Simulation summary

With r²SCAN with HSE06 band edges, we obtain for a Cl-on-S substitution in magnesium sulfide MgS (space group R3m, no. 160) (3a site, fractional coordinates 0, 0, 0.53, growth limit where the defect forms most readily) (remark: further charges may be stable) an energy of defect formation with the Fermi level at the gap centre of -0.27 eV.

With r²SCAN with HSE06 band edges, we obtain for a Sb-on-Ge substitution in Ag2MgGeS4 (space group I-4, no. 82) (at the allowed chemical potentials that minimize its formation energy) an energy of defect formation with the Fermi level at the gap centre of 0.98 eV.

With r²SCAN+rVV10 with HSE06 band edges, we obtain for a F-on-Se substitution in HgInAsSe (space group R3m, no. 160) (at the allowed chemical potentials that minimize its formation energy) an energy of defect formation with the Fermi level at the gap centre of 0.64 eV.

Calculations on a Co-on-Zn substitution in ZnP2S6 (space group C2/c, no. 15) (at the allowed chemical potentials that minimize its formation energy) with r²SCAN with HSE06 band edges (remark: further charges may be stable) yield an energy of defect formation with the Fermi level at the gap centre of 0.26 eV.

Calculations on H vacancy in C17H17O5P (space group P21) (site 2a at 0.45 0.4 0.39, in equilibrium with the phases into which the crystal would decompose) with r²SCAN+rVV10 with HSE06 band edges (remark: further charges may be stable) yield an energy of defect formation with the Fermi level at the gap centre of 2.30 eV.

Calculations on a N-on-O substitution in KCa4(BO3)3 (space group Ama2, no. 40) (8c position, (x, y, z) = (0.03, 0.4, 0.29), growth chemical potentials minimizing the defect's E_form) with r²SCAN with HSE06 band edges yield an energy of defect formation with the Fermi level at the gap centre of 1.51 eV.

Calculations on interstitial Y in M'-YTaO4 (space group P2/c) (in the growth that favours it most) with r²SCAN with HSE06 band edges yield an energy of defect formation with the Fermi level at the gap centre of 2.83 eV.

Calculations on Zn on Sb's site in CaZn2Sb2 (space group P-3m1) (in the growth that favours it most) with r²SCAN+rVV10 with HSE06 band edges yield an energy of defect formation with the Fermi level at the gap centre of 1.61 eV.

Calculations on antisite Se on the W sublattice in 2H-WSe2 (space group P63/mmc, no. 194) (at the allowed chemical potentials that minimize its formation energy) with r²SCAN+rVV10 with HSE06 band edges yield an energy of defect formation with the Fermi level at the gap centre of 3.06 eV.

With r²SCAN with HSE06 band edges, we obtain for a native Y interstitial in YBi(PO4)2 (space group I-4m2, no. 119) (at the allowed chemical potentials that minimize its formation energy) an energy of defect formation with the Fermi level at the gap centre of 6.82 eV.

With r²SCAN+rVV10 with HSE06 band edges, we obtain for a Br-on-Cl substitution in Cs5Nb2S4Cl9 (space group Immm, no. 71) (2b position, fractional coordinates 0, 0.5, 0.5, optimal growth conditions for forming the defect) an energy of defect formation with the Fermi level at the gap centre of 0.17 eV.

Calculations on a native In interstitial in In2GeS4 (space group Pnma, no. 62) (at the allowed chemical potentials that minimize its formation energy) with r²SCAN with HSE06 band edges yield an energy of defect formation with the Fermi level at the gap centre of 1.96 eV.

With r²SCAN with HSE06 band edges, we obtain for a vacant Mg site in magnesium zinc oxide MgZnO2 (space group P3m1, no. 156) (at the allowed chemical potentials that minimize its formation energy) an energy of defect formation with the Fermi level at the gap centre of 3.45 eV.

Calculations on a C-on-N substitution in h-BN (at the allowed chemical potentials that minimize its formation energy) with r²SCAN+rVV10 with HSE06 band edges (remark: further charges may be stable) yield an energy of defect formation with the Fermi level at the gap centre of 1.56 eV.

Calculations on Se on Te's site in InSiTe3 (space group C2/m) (site 8j at 0.24 0.17 0.74, in the growth that favours it most) with r²SCAN+rVV10 with HSE06 band edges yield an energy of defect formation with the Fermi level at the gap centre of 0.09 eV.

Calculations on a H interstitial defect in AsSe2 (space group C2, no. 5) (at the allowed chemical potentials that minimize its formation energy) with r²SCAN+rVV10 with HSE06 band edges yield an energy of defect formation with the Fermi level at the gap centre of 1.27 eV.

Calculations on antisite Te on the Se sublattice in Cu2Al2Te3Se (space group C2, no. 5) (at the allowed chemical potentials that minimize its formation energy) with r²SCAN+rVV10 with HSE06 band edges yield an energy of defect formation with the Fermi level at the gap centre of 0.00 eV.

With r²SCAN with HSE06 band edges, we obtain for a N-on-S substitution in wurtz-stannite Li2CdSiS4 (2a site, fractional coordinates 0, 0.69, 0.34, growth limit where the defect forms most readily) (remark: further charges may be stable) an energy of defect formation with the Fermi level at the gap centre of 2.37 eV.

With r²SCAN with HSE06 band edges, we obtain for a N-on-Si substitution in titanium platinum tin silicide Ti2Pt2SnSi (space group Pm, no. 6) (1a site, fractional coordinates 0.25, 0, 0.24, growth limit where the defect forms most readily) (remark: further charges may be stable) an energy of defect formation with the Fermi level at the gap centre of 5.39 eV.

Calculations on a Se-on-P substitution in strontium phosphide Sr3P14 (space group P21/c, no. 14) (Wyckoff site 4e at 0.43, 0.55, 0.82, growth conditions giving the lowest defect formation energy) with r²SCAN with HSE06 band edges (remark: further charges may be stable) yield an energy of defect formation with the Fermi level at the gap centre of 1.87 eV.

With r²SCAN with HSE06 band edges, we obtain for a vacant O site in Mg2Ge3O8 (space group C2/m, no. 12) (Wyckoff 8j, (x, y, z) = (0.11, 0.23, 0.87), defect E_f minimized over growth conditions) (remark: further charges may be stable) an energy of defect formation with the Fermi level at the gap centre of 1.49 eV.

Calculations on a Si-on-Al substitution in AlPS4 (space group P-42c, no. 112) (at the allowed chemical potentials that minimize its formation energy) with r²SCAN+rVV10 with HSE06 band edges yield an energy of defect formation with the Fermi level at the gap centre of 1.07 eV.

Calculations on a native Sc interstitial in MgSc2Se4 spinel (at the allowed chemical potentials that minimize its formation energy) with r²SCAN with HSE06 band edges yield an energy of defect formation with the Fermi level at the gap centre of 0.02 eV.

Calculations on a vacant Ta site in silver tantalum oxide AgTaO3 (space group R-3c, no. 167) (at the chemical potentials of the host's decomposition phases) with r²SCAN with HSE06 band edges yield an energy of defect formation with the Fermi level at the gap centre of 2.29 eV.